DFT results

formula; space group; functional; result
AuScSnS3; Cmcm; DFT-r2SCAN; "m_e*[010] 0.31 mₑ; electron effective mass m_e* along the a direction 0.42 mₑ; m_e* along c 0.59 mₑ"
InSb3F18; P-3c1; r2SCAN+rVV10; "electron effective mass in the ab plane 0.83 mₑ; m_e* along c 0.65 mₑ"
C6H6N4O8; P-1; r2SCAN+rVV10; "electron mass 24° off the [1−11] direction 10 mₑ; electron mass 7° off the [11−1] direction 16 mₑ; electron mass 8° off the [1−1−1] direction 30 mₑ"
V4O5F7; P1; r2SCAN+U; "electron mass 7° off the [110] direction 2.2 mₑ; electron mass 9° off the [1−10] direction 2.5 mₑ; m_e* (⊥ ab) 14 mₑ"
KMg(NH)(NH2); Pnma; DFT-r2SCAN; "m_e* along c 0.41 mₑ; m_e*[010] 0.44 mₑ; electron effective mass m_e* along the a direction 0.45 mₑ"
HgP2; P43212; DFT-r2SCAN; "electron effective mass in the ab plane 0.27 mₑ; m_e* along c 0.22 mₑ"
Ag3(AsF6)I2; C2/m; r2SCAN+rVV10; "electron effective mass along a direction 36° from the reciprocal axis c* 0.36 mₑ; m_e*[010] 0.38 mₑ; electron mass 17° off the [10−1] direction 0.46 mₑ"
IrS2Br; R-3m; DFT-r2SCAN; "electron effective mass in the ab plane 0.86 mₑ; m_e* along c 0.35 mₑ"
BaYAgTe3; Cmcm; r2SCAN+rVV10; "electron effective mass m_e* along the a direction 0.33 mₑ; m_e*[010] 0.95 mₑ; m_e* along c 1.0 mₑ"
Ba4PtO6; R-3c; DFT-r2SCAN; "electron effective mass in the ab plane 3.7 mₑ; m_e* along c 1.2 mₑ"
potassium ozonide; I4/mcm; DFT-r2SCAN; "electron effective mass in the ab plane 50 mₑ; m_e* along c 23 mₑ"
KTl3F6; P21/c; DFT-r2SCAN; "electron effective mass along a direction 2° from the reciprocal axis c* 1.3 mₑ; m_e*[010] 1.6 mₑ; m_e* (2° from [100]) 1.9 mₑ"
CsNpF8; P4/nmm; DFT-r2SCAN; m_e* along c 43 mₑ
AgMnF4; P21/c; r2SCAN+U; "electron mass 14° off the [10−1] direction 2.2 mₑ; m_e*[010] 4.2 mₑ; electron mass 17° off the [101] direction 6.1 mₑ"
Ba2GeSe4; Ama2; r2SCAN+rVV10; "m_e* along c 0.42 mₑ; electron effective mass m_e* along the a direction 0.52 mₑ; m_e*[010] 0.72 mₑ"
Rb2Au2ZrTe4; C222; r2SCAN+rVV10; "electron effective mass m_e* along the a direction 0.37 mₑ; m_e* along c 0.49 mₑ; m_e*[010] 1.5 mₑ"
Na2CaNpSe4; P2/m; r2SCAN+rVV10; "electron effective mass m_e* along the a direction 2.7 mₑ; m_e*[010] 2.8 mₑ"
Ba3Se2S; C2/c; r2SCAN+rVV10; "electron mass 5° off the [101] direction 0.42 mₑ; m_e*[010] 0.43 mₑ; electron mass 5° off the [10−1] direction 0.44 mₑ"
Na14Mg2O9; P-3; DFT-r2SCAN; "electron effective mass in the ab plane 0.39 mₑ; m_e* along c 0.40 mₑ"
Ag2AuAlF6; C2/m; DFT-r2SCAN; "electron effective mass at 2° from the normal to the bc plane 0.56 mₑ; m_e*[010] 1.5 mₑ; effective mass m_n* for electrons 2° away from the c axis 2.7 mₑ"
Tl3DyY2Se6; C2/m; r2SCAN+rVV10; "m_e*[010] 0.56 mₑ; electron effective mass m_e* along the a direction 0.56 mₑ; m_e* (⊥ ab) 3.2 mₑ"
ordered Mg0.5Zn0.5O; R-3m; DFT-r2SCAN; "electron effective mass in the ab plane 0.31 mₑ; m_e* along c 0.30 mₑ"
α-strontium cyanamide; -; DFT-r2SCAN; "m_e*[010] 0.52 mₑ; m_e* along c 0.66 mₑ; electron effective mass m_e* along the a direction 0.93 mₑ"
BaCr2O4; Pmmn; r2SCAN+U; "electron effective mass m_e* along the a direction 0.61 mₑ; m_e* along c 0.92 mₑ; m_e*[010] 1.9 mₑ"
CsK2Ca2Cl7; I4/mmm; r2SCAN+rVV10; "electron effective mass in the ab plane 0.47 mₑ; m_e* along c 0.50 mₑ"
TlPtF6; R-3; DFT-r2SCAN; "electron effective mass in the ab plane 9.8 mₑ; m_e* along c 15 mₑ"
Gd4ReBr4; P4/ncc; r2SCAN+rVV10; "electron effective mass in the ab plane 14 mₑ; m_e* along c 0.59 mₑ"
K3TcO4; Pmn21; DFT-r2SCAN; "m_e*[010] 5.4 mₑ; electron effective mass m_e* along the a direction 13 mₑ; m_e* along c 20 mₑ"
K2PaNpN4; P2/m; DFT-r2SCAN; "m_e*[010] 2.4 mₑ; m_e* (16° from [100]) 2.5 mₑ; electron effective mass along a direction 16° from the reciprocal axis c* 12 mₑ"
Ca3PbTe4; Pmmm; r2SCAN+rVV10; "m_e*[010] 0.059 mₑ; electron effective mass m_e* along the a direction 2.4 mₑ; m_e* along c 11 mₑ"
TlCoIrCl6; C2; r2SCAN+U+rVV10; "electron mass 9° off the [10−1] direction 17 mₑ; m_e* along [101] 38 mₑ"
AgHg2InS4; I-42m; r2SCAN+rVV10; "electron effective mass in the ab plane 0.068 mₑ; m_e* along c 0.055 mₑ"